First-principles data

r2SCAN predicts that triclinic Co3 Fe1 [P-1, #2] has an electric field gradient (EFG) Vzz at iron nuclei of 0.93 ×10²¹ V/m² and a Fe quadrupolar asymmetry parameter ηQ of 0.96. r2SCAN gives monoclinic Cr3 Ga1 N1 [P2_1/m, #11] an electric field gradient (EFG) Vzz at gallium nuclei of 6.98 ×10²¹ V/m², a Ga quadrupolar asymmetry parameter ηQ of 0.80, a magnitude of CQ(Ga) of 28.9 MHz, a highest NQR transition frequency for Ga of 15.9 MHz, an electric field gradient (EFG) Vzz at nitrogen nuclei of 0.33 ×10²¹ V/m² and a N quadrupolar asymmetry parameter ηQ of 0.67. r2SCAN+rVV10 predicts that cubic Fr2 I6 Li1 Y1 [Fm-3m, #225] has an electric field gradient (EFG) Vzz at francium nuclei of 0.00 ×10²¹ V/m², an electric field gradient (EFG) Vzz at lithium nuclei of 0.00 ×10²¹ V/m², an electric field gradient (EFG) Vzz at yttrium nuclei of 0.00 ×10²¹ V/m², an electric field gradient (EFG) Vzz at iodine nuclei of 16.9 ×10²¹ V/m², an I quadrupolar asymmetry parameter ηQ of 0.00 and a magnitude of CQ(I) of 282 MHz. r2SCAN gives Fe2Ni [P-3m1] an electric field gradient (EFG) Vzz at iron nuclei of 0.72 ×10²¹ V/m², a Fe quadrupolar asymmetry parameter ηQ of 0.00, an electric field gradient (EFG) Vzz at nickel nuclei of -0.82 ×10²¹ V/m², a Ni quadrupolar asymmetry parameter ηQ of 0.00, a magnitude of CQ(Ni) of 3.20 MHz and a highest NQR transition frequency for Ni of 1.60 MHz.